Calculated properties

compound	symmetry	theory	result
Cu2Co3PdSe8	R3m	r²SCAN	ε$_{2}$ at 3 eV excluding the intraband (Drude) term 10; ε$_{2}$ at 5 eV excluding the intraband (Drude) term 3.2
In1 La2 Mn1 S5	Cmc2$_{1}$, #36	r²SCAN	net magnetization 0.00 μB per atom